Calculated properties

Task: estimate the r²SCAN+U result for MnAgO3 [Cmmm].
Answer: saturation magnetisation μ_0M_s 0.49 T and spin polarization at the Fermi level -22 %

Task: estimate the r²SCAN+U result for CeKP4O12 [P21/c].
Answer: saturation magnetisation μ_0M_s 0.046 T

Q: What does r²SCAN+rVV10 give for Cu2LiCs3Br8 [P-3m1]?
A: The saturation magnetisation μ_0M_s is 0.051 T and the spin polarization at the Fermi level is -100 %.

Q: What does r²SCAN+U give for Cu2AgLaF8 [I-4]?
A: The saturation magnetisation μ_0M_s is 0.14 T.

Task: estimate the r2SCAN result for Al2CuO4 [Cm].
Answer: saturation magnetisation μ_0M_s 0.18 T and spin polarization at the Fermi level -100 %

Task: estimate the r2SCAN result for AlCrV6 [Pm-3].
Answer: saturation magnetisation μ_0M_s 0.028 T and spin polarization at the Fermi level -29 %

In experiments on Co0.25Ni0.75 (alloy, Fm-3m), the saturation moment per atom is 0.89 μB.
Q: What does r2SCAN give for Ni3Co [I4/mmm]?
A: The saturation magnetisation μ_0M_s is 1.12 T and the spin polarization at the Fermi level is -69 %.

Q: What does r²SCAN+U give for MoYCa2O6 [P21/c]?
A: The saturation magnetisation μ_0M_s is 0.090 T.

Q: What does r2SCAN give for Co17Ca2 [R-3m]?
A: The saturation magnetisation μ_0M_s is 1.46 T and the spin polarization at the Fermi level is -63 %.

Task: estimate the r²SCAN+rVV10 result for TiAlLa3Se7 [P63].
Answer: saturation magnetisation μ_0M_s 0.076 T

Q: What does r2SCAN give for SnFe2Y6 [Immm]?
A: The saturation magnetisation μ_0M_s is 0.089 T and the spin polarization at the Fermi level is -12 %.

Task: estimate the r2SCAN result for La6RhGe2 [P-62m].
Answer: saturation magnetisation μ_0M_s 0.031 T and spin polarization at the Fermi level 25 %